Calculated properties

1. amorphous In–Ge–Te (12 at.% In, 38 at.% Ge and 50 at.% Te): r²SCAN+rVV10 (remark: a learned potential made the glass; this method failed its lab check; its conductivities tend to be low) thermal conductivity at 300 K from Allen-Feldman theory 0.164 W/(m K), thermal diffusivity α at 300 K 0.126 mm²/s
2. LiCd2GaSe4 [I-4, #82]: r²SCAN+rVV10 V/N 25 Å^3/atom
3. Sr3Ag2Sn3 [Cmcm, #63]: r²SCAN main component Vzz of the EFG tensor at Ag 7.13 ×10²¹ V/m², ηQ(Ag) 0.44
4. CePd2Ge2 [I4/mmm]: r²SCAN ΔEf -0.8 eV atom⁻¹
5. CoPt3Ni2Ti3 [Imm2, #44]: r²SCAN electronic density of states near the Fermi level (within about 0.2 eV) 1.045 states/eV per atom
6. MgHgZnS3 [P3m1]: GGA-PBEsol V/N 22 Å^3/atom
7. ScHf4NbSi4 [Pm], (201) surface: r²SCAN surface formation energy 2.2 J m⁻²
8. (1 3 0) Hf3P surface [Cmcm, #63]: r²SCAN surface formation energy 1.9 J m⁻²